formula; space group; theory; result
intermetallic Sc6Ir5Ga; Immm; r²SCAN; "ε2 at 0.5 eV excluding the intraband (Drude) term 90; ε2 at 0.75 eV excluding the intraband (Drude) term 134; ε2 at 1 eV excluding the intraband (Drude) term 72; ε2 at 1.25 eV excluding the intraband (Drude) term 35; ε2 at 1.5 eV excluding the intraband (Drude) term 22; ε2 at 2 eV excluding the intraband (Drude) term 10"
Ca3Ag2Sn4; C2/m; r²SCAN; mean imaginary part of the interband dielectric function from 800 to 2500 nm 11